LaAg2BiO2S2 (P4mm, #99) by r2SCAN shifted to the HSE06 gap → calculated onset above band gap 0.12 eV, onset of direct absorption at 10 per μm 2.94 eV, direct absorption at 589 nm 3.9 per μm, efficiency of an ideal solar cell 0.5 μm thick by direct absorption 26.1 %
Ni6OF11 (Amm2, #38) by r2SCAN+U shifted to the HSE06 gap → calculated onset above band gap 0.80 eV, onset of direct absorption at 10 per μm 3.75 eV, direct absorption at 589 nm 0.00 per μm, efficiency of an ideal solar cell 0.5 μm thick by direct absorption 1.8 %